DFT results

At the r2SCAN meta-GGA level, Ti<sub>3</sub>NbFe<sub>4</sub> (No. 123) (remark: metallic, and in good metals electrons carry most of the heat) shows a B/G ratio of 1.75, a speed of longitudinal sound waves of 5.32 km/s, a v<sub>t</sub> of 3.03 km/s, an average sound velocity of 3.37 km/s, a Debye temperature (Θ<sub>D</sub>) of 418 K and a minimum lattice thermal conductivity of 1.1 W/m·K. According to r2SCAN meta-GGA, Ag3Zn4 (P63/m) (remark: metallic, and in good metals electrons carry most of the heat) has a B/G ratio of 3.51, a speed of longitudinal sound waves of 3.99 km/s, a v<sub>t</sub> of 1.81 km/s, an average sound velocity of 2.04 km/s, a Debye temperature (Θ<sub>D</sub>) of 245 K and a minimum lattice thermal conductivity of 0.69 W/m·K. According to r2SCAN meta-GGA, Ca<sub>4</sub>SnS<sub>5</sub> (No. 139) has a B/G ratio of 1.56, a speed of longitudinal sound waves of 6.01 km/s, a v<sub>t</sub> of 3.53 km/s, an average sound velocity of 3.92 km/s, a Debye temperature (Θ<sub>D</sub>) of 407 K and a minimum lattice thermal conductivity of 0.89 W/m·K. According to r2SCAN meta-GGA, Pd<sub>8</sub>Ge<sub>2</sub>P (No. 12) (remark: metallic, and in good metals electrons carry most of the heat) has a B/G ratio of 4.71, a speed of longitudinal sound waves of 4.52 km/s, a v<sub>t</sub> of 1.84 km/s, an average sound velocity of 2.08 km/s, a Debye temperature (Θ<sub>D</sub>) of 252 K and a minimum lattice thermal conductivity of 0.75 W/m·K. At the r2SCAN+rVV10 level, La<sub>4</sub>MgTe<sub>7</sub> (No. 8) shows a B/G ratio of 2.23, a speed of longitudinal sound waves of 3.50 km/s, a v<sub>t</sub> of 1.86 km/s, an average sound velocity of 2.07 km/s, a Debye temperature (Θ<sub>D</sub>) of 190 K and a minimum lattice thermal conductivity of 0.38 W/m·K. At the r2SCAN meta-GGA level, Ba<sub>9</sub>Sc<sub>2</sub>Si<sub>6</sub>O<sub>24</sub> (No. 148) shows a B/G ratio of 1.71, a speed of longitudinal sound waves of 5.63 km/s, a v<sub>t</sub> of 3.23 km/s, an average sound velocity of 3.59 km/s, a Debye temperature (Θ<sub>D</sub>) of 432 K and a minimum lattice thermal conductivity of 1.1 W/m·K. According to r2SCAN meta-GGA, Sc<sub>2</sub>IrPt (No. 123) (remark: metallic, and in good metals electrons carry most of the heat) has a B/G ratio of 3.77, a speed of longitudinal sound waves of 4.40 km/s, a v<sub>t</sub> of 1.95 km/s, an average sound velocity of 2.20 km/s, a Debye temperature (Θ<sub>D</sub>) of 254 K and a minimum lattice thermal conductivity of 0.69 W/m·K. At the r2SCAN meta-GGA level, Au4In2SnSb (Fmmm) (remark: metallic, and in good metals electrons carry most of the heat) shows a B/G ratio of 5.58, a speed of longitudinal sound waves of 2.93 km/s, a v<sub>t</sub> of 1.12 km/s, an average sound velocity of 1.26 km/s, a Debye temperature (Θ<sub>D</sub>) of 133 K and a minimum lattice thermal conductivity of 0.36 W/m·K.